Calculated properties

crystal & space group & method & result \\
\hline
BaLaMg$_2$Sn$_2$ & P$\bar{3}$m1 & r²SCAN & abs(C$_Q$) for La 1.43 MHz; highest-frequency La NQR line 0.307 MHz; EFG tensor eigenvalue V$_{zz}$ for Mg 2.28 ×10²¹ V/m²; η$_Q$(Mg) 0.00; abs(C$_Q$) for Mg 11.0 MHz; highest-frequency Mg NQR line 3.29 MHz \\
GdVO$_4$ & I4$_1$/a & r²SCAN & abs(C$_Q$) for V 5.82 MHz; highest-frequency V NQR line 1.25 MHz; EFG tensor eigenvalue V$_{zz}$ for O 2.99 ×10²¹ V/m²; η$_Q$(O) 0.60; abs(C$_Q$) for O 1.85 MHz; highest-frequency O NQR line 0.523 MHz \\
Rb2Mn2US6 & C2/m, monoclinic & r2SCAN+rVV10 & abs(C$_Q$) for Mn 6.61 MHz; highest-frequency Mn NQR line 1.81 MHz \\
TiNb$_2$Se$_6$ & C2/m & r2SCAN+rVV10 & abs(C$_Q$) for Nb 53.4 MHz; highest-frequency Nb NQR line 8.87 MHz \\
ZnGaAsS & R3m & r²SCAN & abs(C$_Q$) for Ga 23.6 MHz; highest-frequency Ga NQR line 11.8 MHz; EFG tensor eigenvalue V$_{zz}$ for As -3.73 ×10²¹ V/m²; η$_Q$(As) 0.00; abs(C$_Q$) for As 28.0 MHz; highest-frequency As NQR line 14.0 MHz \\
K2U2HfS6 & C2/m & r2SCAN+rVV10 & abs(C$_Q$) for Hf 225 MHz; highest-frequency Hf NQR line 45.5 MHz \\
HfTiInC & P6$_3$mc & r²SCAN & abs(C$_Q$) for Ti 12.1 MHz; highest-frequency Ti NQR line 2.59 MHz; EFG tensor eigenvalue V$_{zz}$ for In -24.9 ×10²¹ V/m²; η$_Q$(In) 0.00; abs(C$_Q$) for In 466 MHz; highest-frequency In NQR line 77.6 MHz \\
MnTi(SO$_4$)$_3$ & R3c & r2SCAN+U & abs(C$_Q$) for Ti 6.10 MHz; highest-frequency Ti NQR line 1.31 MHz; EFG tensor eigenvalue V$_{zz}$ for S -3.86 ×10²¹ V/m²; η$_Q$(S) 0.34; abs(C$_Q$) for S 6.47 MHz; highest-frequency S NQR line 3.30 MHz \\